{"compound": "trigonal LaGd3O6", "space_group": "P3m1, no. 156", "method": "GGA-PBE", "volume [Å³ per atom]": 15.0}
{"compound": "orthorhombic BaAu2SnSe4", "space_group": "I222, no. 23", "method": "GGA-PBE", "volume [Å³ per atom]": 30.6}
{"compound": "orthorhombic Pb4Fe3O8", "space_group": "Amm2, no. 38", "method": "r2SCAN+U", "volume [Å³ per atom]": 15.2}
{"compound": "BaTh4Co4", "space_group": "Pmmn", "method": "r2SCAN+rVV10", "volume [Å³ per atom]": 23.7}